Calculated properties

ZnAlPSe (No. 29) (temperature: 900, bands: hse06, carriers: holes, doping: 19) was studied in phonons at Γ and the response to a field (r2SCAN+rVV10), where its static dielectric constant ε<sub>s</sub> (AMSET input) equals 9.4 and its ħω_po equals 40 meV.

Within phonons at Γ and the response to a field (r2SCAN), HgCd<sub>3</sub>Sb<sub>3</sub>As<sub>2</sub>P<sub>3</sub> (No. 4) is found to have a static dielectric constant ε<sub>s</sub> (AMSET input) of 13.7 and a ħω_po of 15 meV.

Within phonons at Γ and the response to a field (r2SCAN+rVV10), Pb<sub>2</sub>Bi<sub>2</sub>Te<sub>4</sub>S (No. 164) is found to have a static dielectric constant ε<sub>s</sub> (AMSET input) of 114.6 and a ħω_po of 18 meV.

Tl<sub>2</sub>InGaTe<sub>4</sub> (No. 125) was studied in phonons at Γ and the response to a field (r2SCAN+rVV10), where its static dielectric constant ε<sub>s</sub> (AMSET input) equals 32.6 and its ħω_po equals 9 meV.

Within phonons at Γ and the response to a field (r2SCAN+rVV10), Au3NbTe4 (Fmm2) is found to have a static dielectric constant ε<sub>s</sub> (AMSET input) of 13.9 and a ħω_po of 12 meV.

Tl<sub>2</sub>CuCdScTe<sub>4</sub> (No. 12) was studied in phonons at Γ and the response to a field (r2SCAN), where its static dielectric constant ε<sub>s</sub> (AMSET input) equals 29.9 and its ħω_po equals 11 meV.

Within phonons at Γ and the response to a field (r2SCAN+rVV10), MgSb (Pbca) (temperature: 300, bands: hse06, carriers: electrons, doping: 19) is found to have a static dielectric constant ε<sub>s</sub> (AMSET input) of 18.4 and a ħω_po of 20 meV.